We ran r²SCAN on CuAuAsO₄ [I4̄, No. 82] and found that its cell volume is 183.1 Å³ and its number of atoms in the cell is 14.

We ran MACE-MPA-0 (machine-learned potential) on CoCdTe₂ [P4̄m2, No. 115] and found that its unit cell volume is 121.6 Å³ and its number of atoms in the cell is 4.

When GdP5 [P21/m] is calculated with GGA-PBEsol, the unit cell volume is 235.5 Å³, the number of atoms in the cell is 12 and the volume per atom is 19.63 Å³.

When AuZrMg₂ [P4₂/mmc, No. 131] is calculated with r²SCAN, the cell volume is 157.2 Å³ and the number of formula units Z is 2.

When TaLa₂NaO₆ [R3, No. 146] is calculated with MACE-MPA-0+D3(BJ) (machine-learned potential), the unit cell volume (hexagonal axes) is 431.1 Å³ and the number of formula units Z is 3.

When Al₂IrCr [Fm3̄m, No. 225] is calculated with GGA-PBEsol, the volume of the conventional unit cell is 214.7 Å³ and the number of formula units Z is 4.

We ran PET-MAD-S 1.6 (machine-learned potential) on chalcopyrite copper indium sulfide and found that its cell volume is 339.3 Å³ and its number of formula units Z is 4.

When Co₂Al₃ [P3̄m1, No. 164] is calculated with EAM (force field), the volume of the unit cell is 67.44 Å³, the number of atoms in the cell is 5 and the volume per atom is 13.49 Å³.

We ran GGA-PBEsol on NbBiSr₂Te₆ [P3̄m1, No. 164] and found that its cell volume V is 351.1 Å³ and its number of formula units Z is 1.

When olivine NiLiAsO₄ is calculated with r2SCAN+U, the volume of the conventional unit cell (Z = 4) is 295.7 Å³.

We ran r²SCAN on ZnMo₄Ti₂GeC₄ [P6̄m2, No. 187] and found that its unit cell volume is 144.5 Å³ and its number of atoms in the cell is 12.

When Th5Sb3 [P63/mcm] is calculated with SevenNet-l3i5 (machine-learned potential), the unit cell volume (16 atoms) is 478.0 Å³.

When ZrHfGe₂O₈ [P2, No. 3] is calculated with r²SCAN, the conventional cell volume (12 atoms) is 146.3 Å³.

We ran r2SCAN+D4 on PH₂F₃ [P1, No. 1] and found that its unit-cell volume is 133.7 Å³, its number of formula units Z is 2 and its volume per atom is 11.14 Å³.

We ran r²SCAN on AuY₂Te [Cmcm, No. 63] and found that its cell volume (16 atoms) is 428.3 Å³.

We ran r2SCAN+rVV10 on Ag₂Rb₃CsP₂ [Pm, No. 6] and found that its unit cell volume is 250.3 Å³, its number of formula units Z is 1 and its volume per atom is 31.29 Å³.